C₅H₉NO₂ (P2₁2₁2₁)
functional: r2SCAN+rVV10
energy above the convex hull: 142 meV atom⁻¹
cohesion energy: 4.48 eV/atom
theoretical density: 1.38 g/cm^3

K2HgGeO4 (I-4)
functional: DFT (r2SCAN)
energy above the convex hull: 28 meV atom⁻¹
cohesion energy: 3.70 eV/atom
theoretical density: 5.16 g/cm^3
spin-orbit-corrected formation energy per atom: -1.522 eV/atom

copper chromium oxide Cu₆CrO₈ (Fm-3m)
functional: r2SCAN+U
energy above the convex hull: 118 meV atom⁻¹
theoretical density: 5.07 g/cm^3

C₇H₆FNO (P2₁/c)
functional: r2SCAN+rVV10
energy above the convex hull: 235 meV atom⁻¹
cohesion energy: 5.11 eV/atom
theoretical density: 1.50 g/cm^3

RbNaNpCl6 (P-31c)
functional: r2SCAN+U
energy above the convex hull: 4 meV atom⁻¹
theoretical density: 3.01 g/cm^3

cesium gold uranium sulfide CsAuUS₃ (Cmcm)
functional: r2SCAN+rVV10
energy above the convex hull: 0.0 meV atom⁻¹
cohesion energy: 4.68 eV/atom
theoretical density: 6.80 g/cm^3
spin-orbit-corrected formation energy per atom: -1.375 eV/atom

BaCa6O(PO4)4 (R-3m)
functional: DFT (r2SCAN)
energy above the convex hull: 0.0 meV atom⁻¹
cohesion energy: 5.90 eV/atom
theoretical density: 3.53 g/cm^3

PtP2S6 (R3)
functional: r2SCAN+rVV10
energy above the convex hull: 8 meV atom⁻¹
cohesion energy: 3.82 eV/atom
theoretical density: 4.01 g/cm^3
spin-orbit-corrected formation energy per atom: -0.297 eV/atom

plutonium sulfide PuS₃ (P2₁/m)
functional: r2SCAN+rVV10
energy above the convex hull: 7 meV atom⁻¹
cohesion energy: 4.63 eV/atom
theoretical density: 6.01 g/cm^3

rubidium silver neptunium chloride RbAgNpCl₆ (P-31c)
functional: r2SCAN+U
energy above the convex hull: 8 meV atom⁻¹
theoretical density: 3.50 g/cm^3

KLiHgTe2 (I-4m2)
functional: r2SCAN+rVV10
energy above the convex hull: 0.0 meV atom⁻¹
cohesion energy: 2.51 eV/atom
theoretical density: 5.48 g/cm^3
spin-orbit-corrected formation energy per atom: -0.860 eV/atom

sodium iron oxide Na₂FeO₄ (Cmcm)
functional: r2SCAN+U
energy above the convex hull: 127 meV atom⁻¹
theoretical density: 2.94 g/cm^3

indium aluminum chloride InAlCl₆ (C2)
functional: r2SCAN+rVV10
energy above the convex hull: 9 meV atom⁻¹
cohesion energy: 3.43 eV/atom
theoretical density: 3.04 g/cm^3

potassium calcium rhodium oxide K₃Ca₂RhO₆ (C2/m)
functional: DFT (r2SCAN)
energy above the convex hull: 5 meV atom⁻¹
cohesion energy: 4.36 eV/atom
theoretical density: 3.75 g/cm^3

Cu₂GeS₄Sr (C2)
functional: DFT (r2SCAN)
energy above the convex hull: 38 meV atom⁻¹
cohesion energy: 4.07 eV/atom
theoretical density: 4.07 g/cm^3
experiment: Cu2GeS4Sr (trigonal): density = 4 g/cm³ (directly measured density)

C₁₂H₁₄N₄O₂ (P2₁/c)
functional: r2SCAN+rVV10
energy above the convex hull: 209 meV atom⁻¹
cohesion energy: 4.85 eV/atom
theoretical density: 1.50 g/cm^3

PbAc2Br2 (R-3m)
functional: r2SCAN+rVV10
energy above the convex hull: 50 meV atom⁻¹
cohesion energy: 4.34 eV/atom
theoretical density: 6.96 g/cm^3
spin-orbit-corrected formation energy per atom: -1.606 eV/atom

CuFO₃P (P-1)
functional: DFT (r2SCAN)
energy above the convex hull: 0.0 meV atom⁻¹
cohesion energy: 4.75 eV/atom
theoretical density: 3.38 g/cm^3

Cl₂IO₂Rb (Cmcm)
functional: r2SCAN+rVV10
energy above the convex hull: 70 meV atom⁻¹
cohesion energy: 2.68 eV/atom
theoretical density: 3.23 g/cm^3
spin-orbit-corrected formation energy per atom: -0.906 eV/atom

F₂O₆P₂Pa (P-3m1)
functional: r2SCAN+rVV10
energy above the convex hull: 12 meV atom⁻¹
cohesion energy: 5.97 eV/atom
theoretical density: 4.67 g/cm^3
spin-orbit-corrected formation energy per atom: -2.986 eV/atom

barium iron fluoride Ba₅Fe₃F₁₉ (I4/m)
functional: r2SCAN+U
energy above the convex hull: 0.0 meV atom⁻¹
theoretical density: 4.76 g/cm^3

cesium magnesium cadmium arsenide Cs₂MgCdAs₂ (P-4m2)
functional: r2SCAN+rVV10
energy above the convex hull: 0.0 meV atom⁻¹
cohesion energy: 2.52 eV/atom
theoretical density: 5.02 g/cm^3

calcium lead hafnium oxide Ca₂PbHfO₆ (P2₁/c)
functional: DFT (r2SCAN)
energy above the convex hull: 15 meV atom⁻¹
cohesion energy: 5.83 eV/atom
theoretical density: 7.10 g/cm^3
spin-orbit-corrected formation energy per atom: -2.768 eV/atom

intermetallic SrCaSn (P-62m)
functional: DFT (r2SCAN)
energy above the convex hull: 31 meV atom⁻¹
cohesion energy: 3.16 eV/atom
theoretical density: 3.88 g/cm^3
spin-orbit-corrected formation energy per atom: -0.778 eV/atom